| formula | space group | method | total solar absorptance of a smooth, flat surface [%] | localised surface plasmon Q factor (−ε1/ε2) for 250 nm light | reflectance R at λ = 250 nm [%] | visible light transmission (VLT) at 10 nm film thickness [%] | reflectance contrast between polarisations at 250 nm [points] |
|---|---|---|---|---|---|---|---|
| MgHgIn | I4mm | r2SCAN | 17 | 3.73 | 82 | 15 | 5 |